DFT results

With HSEsol, we obtain for Cs2PbBr6 in Fm-3m a computed direct band gap of 1.36 eV, a computed E$_{g}$ (with SOC) of 1.27 eV, a ρ$_{calc}$ of 4.88 g/cm3 and an energy relative to competing phases of 17 meV per atom. Calculations on tetragonal Gd$_{2}$ScO$_{4}$Cl in I4mm with DFT (r2SCAN) yield a computed direct band gap of 2.81 eV.